{"compound": "Ir5In7", "space_group": "I4mm", "method": "r2SCAN meta-GGA", "nearest neighbours (Ir–In) [Å]": 2.62, "nearest neighbours (Ir–Ir) [Å]": 2.71}
{"compound": "CdO", "space_group": "P63/mmc", "measured": "CdO (Fm-3m): optical gap 2.3 eV (undoped)", "method": "HSE06 hybrid DFT", "theoretical band gap [eV]": 1.11}
{"compound": "orthorhombic MgZrInAl", "space_group": "Pmmm", "method": "r2SCAN meta-GGA", "quadrupole coupling size (Zr) [MHz]": 4.62, "highest NQR line (Zr) [MHz]": 1.23, "field gradient Vzz (In) [×10²¹ V/m²]": 12.3, "field gradient's asymmetry (In)": 0.70, "quadrupole coupling size (In) [MHz]": 229, "highest NQR line (In) [MHz]": 36.5}
{"compound": "triclinic MnP2O7", "space_group": "P-1", "method": "r2SCAN+U", "formation energy [eV/atom]": -2.24}
{"compound": "Sc2IrAl", "space_group": "Fm-3m", "system": "Ta substituting for Sc, 1 in 16", "method": "HSE06 hybrid DFT", "density of states within about 0.4 eV of the Fermi level [states/eV per atom]": 0.267}
{"compound": "tetragonal MgTa2Ni9", "space_group": "P4/mmm", "method": "r2SCAN meta-GGA", "volume [Å³/atom]": 11.9}
{"compound": "tetragonal NaHgPS4", "space_group": "I-4", "method": "r2SCAN+rVV10", "electron effective mass [m_e]": 0.51}
{"compound": "amorphous SiO2", "system": "As on Si's site, mean over sites", "method": "r2SCAN meta-GGA", "remark": "the same calculation in HSE06 failed its lab check; a learned potential made the glass", "transition level above valence band (+1/0) [eV]": 2.85, "transition level above valence band (0/-1) [eV]": 3.04, "transition level above valence band (+1/-1) [eV]": 2.95}
{"compound": "tetragonal NaSrZn2F8", "space_group": "I-4", "method": "r2SCAN meta-GGA", "quadrupole coupling size (Sr) [MHz]": 5.71, "highest NQR line (Sr) [MHz]": 0.951}
{"compound": "rhombohedral Sr2AuAl6Si4", "space_group": "R-3m", "method": "r2SCAN meta-GGA", "reflectance (450 nm) [%]": 47, "reflectance (550 nm) [%]": 43, "reflectance (633 nm) [%]": 40, "reflectance (650 nm) [%]": 40}
{"compound": "monoclinic C10H10Na2O8S2", "space_group": "P2_1/c", "method": "r2SCAN+rVV10 shifted to the HSE06 gap", "onset of direct absorption at 1 per μm [eV]": 3.75, "theoretical onset above band gap [eV]": 0.00, "onset of direct absorption at 10 per μm [eV]": 3.75, "direct absorption at 589 nm [per μm]": 0.00, "efficiency of an ideal solar cell 0.5 μm thick by direct absorption [%]": 0.4}
{"compound": "MgAuP", "space_group": "P63/mmc", "system": "at 4 GPa", "method": "vdW-DF2", "volume [Å³/atom]": 19.1}